Computed values

Within DFT-r2SCAN, Nb4W2AgCu (space group R-3m) is found to have a unit-cell volume (hexagonal axes, 24 atoms) of 402.2 Å³.
Ce₃TiSb₅ (space group P6₃/mcm) was studied in DFT-r2SCAN, where its unit-cell volume (Z = 2) equals 487.3 Å³.
CuSnS₂ (space group P4mm) was studied in rev-vdW-DF2, where its volume of the conventional unit cell equals 80.81 Å³ and its number of atoms in the cell equals 4.
B2Si3GeP2 (space group C2) was studied in WC, where its volume of the unit cell (16 atoms) equals 248.7 Å³.
Ca₂VWO₆ (space group P2₁/c) was studied in r2SCAN+U, where its volume of the unit cell (20 atoms) equals 233.2 Å³ and its volume per atom equals 11.66 Å³.
Ca3Mg4 (space group I4/mmm) was studied in SevenNet-l3i5 (machine-learned potential), where its unit cell volume equals 427.7 Å³ and its number of formula units Z equals 2.
Within HISS, Ta₆FeSb₂ (space group P6̄2m) is found to have a volume of the conventional unit cell (Z = 1) of 158.6 Å³ and a volume per atom of 17.62 Å³.
Within r2SCAN+rVV10, potassium hexafluoroplumbate (K₂PbF₆) (space group P3̄m1) is found to have a unit cell volume of 138.6 Å³ and a number of atoms in the cell of 9.
Within MACE-MPA-0 (machine-learned potential), NiAg₆Al (space group P4/mmm) is found to have a conventional cell volume of 133.3 Å³, a number of formula units Z of 1 and a volume per atom of 16.67 Å³.
K3Ca2IrO6 (space group C2/m) was studied in DFT-r2SCAN, where its unit cell volume (Z = 2) equals 352.6 Å³.
Within DFT-r2SCAN, Cs₄TiSiAs₄ (space group I222) is found to have a volume of the unit cell (20 atoms) of 730.0 Å³.
Within r2SCAN-L, Ru₃NiAl₄ (space group Cmmm) is found to have a cell volume (16 atoms) of 208.7 Å³.